Calculated properties

Cu$_{2}$Mg$_{3}$O$_{5}$ in I4/mmm, #139 by SevenNet-l3i5 (machine-learned potential) → unit cell volume 191.3 Å³, number of atoms in the cell 20
Ag$_{7}$SbSe$_{6}$ in R3, #146 by DFT-r2SCAN → unit cell volume (hexagonal axes, 42 atoms) 947.9 Å³
ordered NiSe$_{1.5}$S$_{0.5}$ in R-3, #148 by r2SCAN+rVV10 → unit cell volume (hexagonal axes, 36 atoms) 625.3 Å³, volume per atom 17.37 Å³
PbLi$_{3}$KO$_{4}$ in I4/m, #87 by DFT-r2SCAN → unit cell volume (72 atoms) 918.7 Å³
TiCo3 in I4/mmm by DFT-r2SCAN (remark: doubtful) → unit cell volume (Z = 2) 94.62 Å³
Sn$_{8}$CuPd in C222, #21 by PET-MAD-S 1.6 (machine-learned potential) → unit cell volume 482.9 Å³, number of atoms in the cell 20, volume per atom 24.14 Å³
Pd$_{2}$W in Immm, #71 by DFT-PBEsol → unit cell volume (6 atoms) 87.59 Å³, volume per atom 14.60 Å³
Rh$_{3}$MnLa$_{2}$Sb$_{4}$ in P-4m2, #115 by DFT-r2SCAN → unit cell volume (Z = 1) 222.4 Å³
ZrHf$_{2}$S$_{4}$Se$_{2}$ in Cm, #8 by r2SCAN+rVV10 → unit cell volume 423.6 Å³, number of atoms in the cell 18
Mo$_{5}$KO$_{13}$ in P2$_{1}$, #4 by r2SCAN+U → unit cell volume 503.9 Å³, number of atoms in the cell 38
ZrTi2SSe5 in P3m1 by rVV10 → unit cell volume 208.3 Å³, number of formula units Z 1
Co$_{20}$V$_{2}$TiSi$_{6}$ in Fm-3m, #225 by DFT-PBE → unit cell volume 1339 Å³, number of formula units Z 4, volume per atom 11.54 Å³
Mo$_{3}$P$_{2}$ in P4/mbm, #127 by PET-OMat-S (machine-learned potential) → unit cell volume 141.4 Å³, number of atoms in the cell 10
SnGe$_{4}$Si$_{7}$ in Cm, #8 by PET-OMat-S (machine-learned potential) → unit cell volume (24 atoms) 542.1 Å³
Pb$_{2}$AlFe$_{4}$V in R-3m, #166 by DFT-r2SCAN → unit cell volume (hexagonal axes, Z = 3) 328.3 Å³, volume per atom 13.68 Å³
GeSiO4 in Ima2 by DFT (LDA) → unit cell volume 490.0 Å³, number of formula units Z 4
ZnBa$_{2}$Br$_{4}$F$_{2}$ in Pm, #6 by DFT-r2SCAN → unit cell volume 242.1 Å³, number of atoms in the cell 9
BaLi$_{2}$F$_{4}$ in P4/nbm, #125 by DFT-r2SCAN → unit cell volume (Z = 2) 204.7 Å³, volume per atom 14.62 Å³
TaTi$_{3}$O$_{8}$ in P-4m2, #115 by DFT-r2SCAN → unit cell volume (12 atoms) 142.6 Å³, volume per atom 11.88 Å³
Pb2TeS in Cm by DFT-PBEsol → unit cell volume 726.9 Å³, number of formula units Z 6, volume per atom 30.29 Å³
Ga3AlNAs3 in Cm by GFN1-xTB (tight binding) → unit cell volume 324.1 Å³, number of formula units Z 2
Fe$_{3}$VSi$_{4}$ in R3, #146 by DFT-r2SCAN → unit cell volume (hexagonal axes, Z = 3) 277.9 Å³
FeSc$_{2}$Mg$_{3}$ in P4/mmm, #123 by DFT-HSE06 → unit cell volume 122.4 Å³, number of atoms in the cell 6
FeMgNaF$_{6}$ in P-31c, #163 by PBE+U → unit cell volume (Z = 2) 218.0 Å³
ScZnTlSe$_{3}$ in P6$_{3}$mc, #186 by DFT-HSE06 → unit cell volume 305.3 Å³, number of formula units Z 2
Ga$_{6}$Ni$_{2}$Co$_{3}$Rh in I4/mmm, #139 by HISS (remark: doubtful) → unit cell volume (24 atoms) 300.4 Å³
BaAg$_{2}$Se$_{2}$ in I4/mmm, #139 by DFT-r2SCAN → unit cell volume (Z = 2) 250.6 Å³
wurtzite BeS in P63mc by DFT-PBEsol → unit cell volume (Z = 2) 56.65 Å³, volume per atom 14.16 Å³
Ca3Cr2Si3O12 in Ia-3d by DFT-r2SCAN → unit cell volume (160 atoms) 1730 Å³, volume per atom 10.81 Å³
K2MgNiF6 in P4/mmm by PET-OMat-S+D3(BJ) (machine-learned potential) → unit cell volume (10 atoms) 130.6 Å³, volume per atom 13.06 Å³
Ti$_{2}$O$_{5}$B in C2/c, #15 by DFT-PBE → unit cell volume 316.5 Å³, number of formula units Z 4
ZrBiCl$_{6}$ in I4/m, #87 by r2SCAN+D4 → unit cell volume (32 atoms) 915.5 Å³